At the r2SCAN with HSE06 band edges level, a missing C atom in Y$_{4}$C$_{7}$ (space group P2$_{1}$/c) (Wyck. 4e, frac. coords 0.21 0.12 0.95, defect's lowest-energy growth limit) (remark: further charges may be stable) shows a formation energy with Fermi level in mid gap of 0.02 eV.
According to r2SCAN with HSE06 band edges, H_i in AgSnO(PO4) (space group C2/c) (μ_i fixed by the host's decomposition phases) (remark: further charges may be stable) has a formation energy with Fermi level in mid gap of 1.08 eV.
At the r2SCAN with HSE06 band edges level, a Si dopant on an Al site in AlGa$_{3}$N$_{4}$ (space group Cm) (growth conditions most conducive to defect formation) (remark: further charges may be stable) shows a formation energy with Fermi level in mid gap of -0.32 eV.
According to r2SCAN with HSE06 band edges, a Mg dopant on a Li site in trigonal lithium metaniobate (growth conditions most conducive to defect formation) (remark: further charges may be stable) has a formation energy with Fermi level in mid gap of -1.43 eV.
According to r2SCAN with HSE06 band edges, a missing Mg atom in MgSiP$_{2}$ (magnesium silicon diphosphide) (space group Pna2$_{1}$) (growth conditions most conducive to defect formation) (remark: further charges may be stable) has a formation energy with Fermi level in mid gap of 2.04 eV.
At the r2SCAN+rVV10 with HSE06 band edges level, an interstitial H atom in HgBeTe2 (space group #122) (in the growth limit that most favours this defect) shows a formation energy with Fermi level in mid gap of 1.97 eV.
According to r2SCAN with HSE06 band edges, a missing O atom in maricite-type VMgAgO$_{4}$ (Wyckoff position 4c at (0.38, 0.25, 0.71), chemical potentials set by the host's decomposition phases) (remark: further charges may be stable) has a formation energy with Fermi level in mid gap of 3.52 eV.
According to r2SCAN+rVV10 with HSE06 band edges, a Co dopant on a Te site in Bi$_{2}$WO$_{10}$Te$_{2}$ (space group C2/c) (growth conditions most conducive to defect formation) (remark: further charges may be stable) has a formation energy with Fermi level in mid gap of 2.01 eV.
According to r2SCAN with HSE06 band edges, a Cl dopant on an O site in Cu$_{2}$Sr$_{4}$O$_{7}$ (space group P2$_{1}$/c) (Wyckoff 4e, x = 0.31, y = 0.73, z = 0.19, equilibrated with the competing phases the compound would decompose into) (remark: further charges may be stable) has a formation energy with Fermi level in mid gap of 1.53 eV.
At the r2SCAN with HSE06 band edges level, a missing F atom in LiAsF$_{6}$ (lithium hexafluoroarsenate(V)) (space group R$\bar{3}$) (growth conditions most conducive to defect formation) shows a formation energy with Fermi level in mid gap of 1.05 eV.
According to r2SCAN with HSE06 band edges, a P dopant on a Si site in ScBaRbSi$_{3}$O$_{9}$ (space group P2$_{1}$/c) (Wyck. 4e, frac. coords 0.37 0.74 0.06, defect's lowest-energy growth limit) has a formation energy with Fermi level in mid gap of -0.01 eV.
According to r2SCAN with HSE06 band edges, a missing Zn atom in Rh$_{2}$ZnSe$_{4}$ (space group Fd$\bar{3}$m) (growth conditions most conducive to defect formation) (remark: further charges may be stable) has a formation energy with Fermi level in mid gap of 0.78 eV.
At the r2SCAN+rVV10 with HSE06 band edges level, Mg on the Sn site in Sn$_{2}$BeMgAs$_{4}$ (space group I$\bar{4}$) (Wyckoff 2d, x = 0, y = 0.5, z = 0.75, most favourable chemical potentials for this defect) (remark: further charges may be stable) shows a formation energy with Fermi level in mid gap of 1.02 eV.
At the r2SCAN with HSE06 band edges level, interstitial Zn in Mg2ZnO3 (space group P-3m1) (in the growth that favours it most) (remark: further charges may be stable) shows a formation energy with Fermi level in mid gap of 3.79 eV.
At the r2SCAN with HSE06 band edges level, a Si dopant on an Al site in AlMg$_{2}$CuSe$_{4}$ (space group I$\bar{4}$2m) (growth conditions most conducive to defect formation) (remark: further charges may be stable) shows a formation energy with Fermi level in mid gap of 0.86 eV.
At the r2SCAN+rVV10 with HSE06 band edges level, a missing In atom in GaInCuAgTe$_{4}$ (space group I$\bar{4}$) (growth conditions most conducive to defect formation) shows a formation energy with Fermi level in mid gap of 1.33 eV.
At the r2SCAN+rVV10 with HSE06 band edges level, Te on the I site in BiTeI (bismuth tellurium iodide) (space group P2$_{1}$/m) (at the chemical potentials of the host's decomposition phases) (remark: further charges may be stable) shows a formation energy with Fermi level in mid gap of 0.33 eV.
According to r2SCAN with HSE06 band edges, a P dopant on a Si site in MgCa$_{2}$Li$_{4}$Si$_{2}$N$_{6}$ (space group C2/m) (growth conditions most conducive to defect formation) (remark: further charges may be stable) has a formation energy with Fermi level in mid gap of 0.61 eV.
According to r2SCAN+rVV10 with HSE06 band edges, a missing La atom in α-dilanthanum trisulfide (4c position, (x, y, z) = (0.14, 0.25, 0.2), growth chemical potentials minimizing the defect's E$_{form}$) (remark: further charges may be stable) has a formation energy with Fermi level in mid gap of 3.12 eV.
According to r2SCAN with HSE06 band edges, a F dopant on an O site in Cd$_{5}$OS$_{4}$ (space group I$\bar{4}$m2) (growth conditions most conducive to defect formation) (remark: further charges may be stable) has a formation energy with Fermi level in mid gap of -0.75 eV.
At the r2SCAN with HSE06 band edges level, interstitial Na in NaTa3O8 (space group Ibam) (in the growth that favours it most) shows a formation energy with Fermi level in mid gap of 0.71 eV.
According to r2SCAN with HSE06 band edges, a native O interstitial in Ca$_{6}$K$_{2}$Si$_{4}$O$_{15}$ (space group P2/c) (growth conditions most conducive to defect formation) has a formation energy with Fermi level in mid gap of 1.35 eV.
At the r2SCAN with HSE06 band edges level, a Si dopant on a Ga site in AlGaP$_{2}$ (space group R3m) (growth conditions most conducive to defect formation) shows a formation energy with Fermi level in mid gap of 0.06 eV.
At the r2SCAN with HSE06 band edges level, an In dopant on a Zn site in AlZnPSe (space group R3m) (growth conditions most conducive to defect formation) shows a formation energy with Fermi level in mid gap of 0.42 eV.